DFT results

r2SCAN+U and HSE06 run on FeTiTaO6 (P42nm, #102) finished: largest longitudinal e = 0.48 C/m², largest longitudinal d = 1.7 pC/N, largest shear d = 3.8 pC/N, size of hydrostatic d = 1.3 pC/N, largest longitudinal g = 3.4 mV m/N, largest thickness coupling k2 = 0.1 %
r2SCAN+rVV10 and r2SCAN run on CsTbSiS4 (P212121, #19) finished: largest longitudinal e = 0.01 C/m², largest longitudinal d = 0.1 pC/N, largest shear d = 2.6 pC/N, size of hydrostatic d = 0.0 pC/N, largest longitudinal g = 1.3 mV m/N, largest thickness coupling k2 = 0.0 %
r2SCAN run on Sc3AsO7 (C2221, #20) finished: largest longitudinal e = 0.29 C/m², largest longitudinal d = 1.6 pC/N, largest shear d = 7.0 pC/N, size of hydrostatic d = 0.0 pC/N, largest longitudinal g = 8.7 mV m/N, largest thickness coupling k2 = 0.1 %
r2SCAN run on vanadium pentoxide (Cc, #9) finished: largest longitudinal e = 0.83 C/m², largest longitudinal d = 33.5 pC/N, largest shear d = 30.8 pC/N, size of hydrostatic d = 29.5 pC/N, largest longitudinal g = 198 mV m/N, largest thickness coupling k2 = 14.8 %
r2SCAN+rVV10 and r2SCAN run on FeTa2S6 (Cm, #8) finished: largest longitudinal e = 0.58 C/m², largest longitudinal d = 4.9 pC/N, largest shear d = 9.8 pC/N, size of hydrostatic d = 1.7 pC/N, largest longitudinal g = 29.7 mV m/N, largest thickness coupling k2 = 1.1 %
r2SCAN run on BaCa2In6O12 (P-6, #174) finished: largest longitudinal e = 0.26 C/m², largest longitudinal d = 2.0 pC/N, largest shear d = 4.0 pC/N, size of hydrostatic d = 0.0 pC/N, largest longitudinal g = 13.9 mV m/N, largest thickness coupling k2 = 0.2 %
r2SCAN+rVV10 and r2SCAN run on indium monotelluride (R3m, #160) finished: largest longitudinal e = 0.07 C/m², largest longitudinal d = 2.5 pC/N, largest shear d = 4.9 pC/N, size of hydrostatic d = 1.8 pC/N, largest longitudinal g = 27.9 mV m/N, largest thickness coupling k2 = 0.1 %
r2SCAN+rVV10 and r2SCAN run on ordered BaSe1.5S0.5 (P1, #1) finished: largest longitudinal e = 0.13 C/m², largest longitudinal d = 3.2 pC/N, largest shear d = 5.5 pC/N, size of hydrostatic d = 1.0 pC/N, largest longitudinal g = 36.1 mV m/N, largest thickness coupling k2 = 0.3 %
r2SCAN run on Pt4SeS3 (P-4m2) finished: largest longitudinal e = 0.05 C/m², largest longitudinal d = 1.0 pC/N, largest shear d = 2.7 pC/N, size of hydrostatic d = 0.0 pC/N, largest longitudinal g = 7.8 mV m/N, largest thickness coupling k2 = 0.0 %
r2SCAN run on Zr3Ni4Bi2Sb2 (I-42m) finished: largest longitudinal e = 0.09 C/m², largest longitudinal d = 0.8 pC/N, largest shear d = 1.6 pC/N, size of hydrostatic d = 0.0 pC/N, largest longitudinal g = 3.8 mV m/N, largest thickness coupling k2 = 0.0 %
r2SCAN run on Bi6ZrO8(PO4)2 (C2, #5) finished: largest longitudinal e = 1.73 C/m², size of hydrostatic d = 15.3 pC/N, largest thickness coupling k2 = 6.5 %, largest clamped film e31f = 1.18 C/m²
r2SCAN run on Ga3AlP4 (I-42m) finished: largest longitudinal e = 0.12 C/m², largest longitudinal d = 0.8 pC/N, largest shear d = 1.4 pC/N, size of hydrostatic d = 0.0 pC/N, largest longitudinal g = 8.5 mV m/N, largest thickness coupling k2 = 0.1 %
r2SCAN run on magnesium sulfide (P63mc, #186) finished: largest longitudinal e = 0.43 C/m², largest longitudinal d = 7.2 pC/N, largest shear d = 10.3 pC/N, size of hydrostatic d = 0.3 pC/N, largest longitudinal g = 117 mV m/N, largest thickness coupling k2 = 3.2 %
r2SCAN run on HfOSe (P213, #198) finished: largest longitudinal e = 0.45 C/m², largest longitudinal d = 3.5 pC/N, largest shear d = 6.0 pC/N, size of hydrostatic d = 0.0 pC/N, largest longitudinal g = 22.8 mV m/N, largest thickness coupling k2 = 0.6 %
r2SCAN run on LiSr4Si4N8F (P4nc, #104) finished: largest longitudinal e = 0.18 C/m², largest longitudinal d = 0.6 pC/N, largest shear d = 0.9 pC/N, size of hydrostatic d = 0.3 pC/N, largest longitudinal g = 4.8 mV m/N, largest thickness coupling k2 = 0.1 %
r2SCAN+rVV10 and r2SCAN run on ordered Ga0.8Al0.2Sb (R3m, #160) finished: largest longitudinal e = 0.22 C/m², largest longitudinal d = 2.6 pC/N, largest shear d = 4.5 pC/N, size of hydrostatic d = 0.0 pC/N, largest longitudinal g = 18.9 mV m/N, largest thickness coupling k2 = 0.3 %
r2SCAN+rVV10 and r2SCAN run on Sr14Sn3As12 (R3) finished: largest longitudinal e = 0.52 C/m², largest longitudinal d = 10.2 pC/N, largest shear d = 10.7 pC/N, size of hydrostatic d = 5.5 pC/N, largest longitudinal g = 54.2 mV m/N, largest thickness coupling k2 = 2.3 %
r2SCAN run on ZnBe2Se3 (Cc, #9) finished: largest longitudinal e = 0.18 C/m², largest longitudinal d = 1.6 pC/N, largest shear d = 2.6 pC/N, size of hydrostatic d = 0.1 pC/N, largest longitudinal g = 21.2 mV m/N, largest thickness coupling k2 = 0.3 %
r2SCAN run on Zn4B6O13 (I-43m) finished: largest longitudinal e = 0.18 C/m², largest longitudinal d = 0.9 pC/N, largest shear d = 1.5 pC/N, size of hydrostatic d = 0.0 pC/N, largest longitudinal g = 13.6 mV m/N, largest thickness coupling k2 = 0.1 %
r2SCAN and HSE06 run on MgCr2SnSe6 (R3, #146) finished: largest longitudinal e = 0.34 C/m², largest longitudinal d = 4.3 pC/N, largest shear d = 5.8 pC/N, size of hydrostatic d = 1.6 pC/N, largest longitudinal g = 25.3 mV m/N, largest thickness coupling k2 = 0.6 %
r2SCAN run on SrAg2SiSeS3 (P1, #1) finished: largest longitudinal e = 0.44 C/m², largest longitudinal d = 11.3 pC/N, largest shear d = 20.1 pC/N, size of hydrostatic d = 2.6 pC/N, largest longitudinal g = 81.9 mV m/N, largest thickness coupling k2 = 1.9 %
r2SCAN+rVV10 and r2SCAN run on Sb6O5F8 (P1) finished: largest longitudinal e = 1.51 C/m², size of hydrostatic d = 32.1 pC/N, largest thickness coupling k2 = 42.1 %
r2SCAN run on gittinsite (CaZrSi2O7) finished: largest longitudinal e = 0.75 C/m², largest longitudinal d = 5.3 pC/N, largest shear d = 12.0 pC/N, size of hydrostatic d = 0.9 pC/N, largest longitudinal g = 52.4 mV m/N, largest thickness coupling k2 = 2.6 %
r2SCAN+U and HSE06 run on Gd5Mo2O12 (P1) finished: largest longitudinal e = 0.29 C/m², largest longitudinal d = 2.2 pC/N, largest shear d = 4.2 pC/N, size of hydrostatic d = 1.3 pC/N, largest longitudinal g = 13.7 mV m/N, largest thickness coupling k2 = 0.3 %
r2SCAN run on Na5Ho4Si4O16F (I-4, #82) finished: largest longitudinal e = 0.16 C/m², largest longitudinal d = 1.7 pC/N, largest shear d = 7.1 pC/N, size of hydrostatic d = 0.0 pC/N, largest longitudinal g = 16.8 mV m/N, largest thickness coupling k2 = 0.1 %
r2SCAN and HSE06 run on BaRuSbO6 (P312, #149) finished: largest longitudinal e = 0.37 C/m², largest longitudinal d = 4.3 pC/N, largest shear d = 9.1 pC/N, size of hydrostatic d = 0.0 pC/N, largest longitudinal g = 33.0 mV m/N, largest thickness coupling k2 = 0.5 %
r2SCAN+U and PBEsol+U run on CFTS (P-42m, #111) finished: largest longitudinal e = 0.13 C/m², largest longitudinal d = 1.6 pC/N, largest shear d = 2.9 pC/N, size of hydrostatic d = 0.0 pC/N, largest longitudinal g = 13.3 mV m/N, largest thickness coupling k2 = 0.1 %
r2SCAN run on Zn2SnSiN4 (Pmn21, #31) finished: largest longitudinal e = 0.88 C/m², largest longitudinal d = 3.5 pC/N, largest shear d = 5.4 pC/N, size of hydrostatic d = 0.4 pC/N, largest longitudinal g = 33.5 mV m/N, largest thickness coupling k2 = 2.1 %